{"compound": "Cd3 S2 Se1 Te1 Zn1", "space_group": "Cm", "method": "r2SCAN", "unit cell volume [Å³]": 431.3, "number of formula units Z": 2}
{"compound": "Ag1 Li1 O1", "space_group": "P4/mmm", "method": "MACE-MPA-0 (machine-learned potential)", "unit cell volume (Z = 1) [Å³]": 37.03, "volume per atom [Å³]": 12.34}
{"compound": "CsCl-type NpAs", "space_group": "Pm-3m", "method": "r2SCAN", "unit cell volume (Z = 1) [Å³]": 45.98, "volume per atom [Å³]": 22.99}
{"compound": "rock-salt GaN", "space_group": "Fm-3m", "method": "r2SCAN", "unit cell volume [Å³]": 74.96, "number of atoms in the cell": 8, "volume per atom [Å³]": 9.370}